Computed values

crystal & space group & system & functional & result & experimental value \\
\hline
Ga$_5$AgMg$_4$ & P4/mmm & - & r2SCAN & ħω_p (intraband, unscreened) 8.13 eV; minimum unscreened ħω_p over polarizations 6.59 eV; lowest plasmon energy ħω_pl 13.15 eV; quasi-static Q$_{LSPR}$ (−ε$_1$/ε$_2$) at 633 nm 1.0; solar absorptivity of the opaque material 18 %; visible light transmittance of a 10 nm film 17 % & - \\
DyKS$_2$ & R$\bar{3}$m & positive charge carriers (holes) & r2SCAN + spin-orbit coupling & (PF/τ)_max (300 K) 7.8 ×10¹⁰ W/(m K² s); (PF/τ)_max (600 K) 20 ×10¹⁰ W/(m K² s); (PF/τ)_max (900 K) 40 ×10¹⁰ W/(m K² s) & - \\
Mo$_{13}$Ti$_2$ & P$\bar{1}$ & - & r2SCAN & volume per atom 15.6 Å3/atom & - \\
Lu4C3 & I-43d & temperature: 300 & r2SCAN+rVV10 & c-axis κ$_{lat}$ at 300 K from first-principles Boltzmann transport (r²SCAN) 6.31 W/(m·K) & - \\
orthorhombic antimony trisulfide & - & - & rVV10 & formation energy from the elements -0.40 eV/atom & formation enthalpy = -36 kcal/mol (298 K) \\
cubic PbSe(111)/hexagonal MoSe$_2$(0001) heterojunction & - & - & r2SCAN+rVV10 with HSE06 band edges & valence band offset (film relative to the substrate) 1.12 eV & - \\
Zn$_2$Y$_2$Ca & Cmcm & - & r2SCAN & volume per atom 25.4 Å3/atom & - \\
triclinic tungsten trioxide & P$\bar{1}$ & n-type carriers & HSE06 + spin-orbit coupling & S at carrier concentration 1e+18 cm⁻³ and T = 300 K -560 μV/K; S at carrier concentration 1e+19 cm⁻³ and T = 300 K -362 μV/K; S at carrier concentration 1e+20 cm⁻³ and T = 300 K -165 μV/K; S at carrier concentration 1e+21 cm⁻³ and T = 300 K -27 μV/K & - \\
TiFeO$_4$ & I$\bar{4}$m2 & - & r2SCAN+U & nearest-neighbour Fe–O distance 1.92 angstrom; nearest-neighbour Ti–O distance 1.94 angstrom & - \\
BiTeO$_3$Cl & Pnma & - & r2SCAN+D4 & D$_{calc}$ 6.31 g/cc; ΔE vs. competing phases 34 meV atom⁻¹ & - \\
BiIrTi & F$\bar{4}$3m & - & r2SCAN & ΔE(VB1–VB2) 0.00 eV & - \\
CdZnTe2 & I-42d & electrons & r2SCAN + spin-orbit coupling & S at carrier concentration 1e+18 cm⁻³ and T = 300 K -206 μV/K; S at carrier concentration 1e+19 cm⁻³ and T = 300 K -68 μV/K & - \\